With r²SCAN, we obtain for Th2Ge3Sb (space group Cmmm) a total magnetization per formula unit of 0.00 μ_B. Calculations on MnZnCdTe3 (space group Imm2) with r2SCAN+rVV10 yield a total magnetization per formula unit of 0.00 μ_B.